| compound | symmetry | theory | remark | total magnetic moment [μB per formula unit] |
|---|---|---|---|---|
| Mg8Cd23GeSe32 | P-42m | HSEsol | - | 0.00 |
| Y6OsO12 | R-3, rhombohedral | DFT-HSE06 | other calculations of this phase find no net moment | 2.00 |
| V2AuC | P6_3/mmc, hexagonal | DFT-r2SCAN | - | 0.00 |
| LaOsSn | C2/m, monoclinic | DFT-r2SCAN | - | 0.00 |
| γ′-Ni3Al | Pm-3m | SOGGA | - | 0.70 |
| Sr26SiO27 | R3m, rhombohedral | DFT-r2SCAN | - | 0.00 |
| Rb2LiBiBr6 | Fm-3m, cubic | r²SCAN+rVV10 | - | 0.00 |
| Li2Mg(CO3)2 | C2/m, monoclinic | r²SCAN+rVV10 | - | 0.00 |